Simulation summary

According to hybrid DFT (HSE06), Na₂CuAlAs₂ (Ibam) has a computed minimum direct band gap of 1.42 eV and a computed SOC-corrected band gap of 1.41 eV.
At the DFT (r2SCAN) level, Y₃AgSnS₇ (P6₃) shows a computed minimum direct band gap of 1.94 eV and a computed SOC-corrected band gap of 1.91 eV.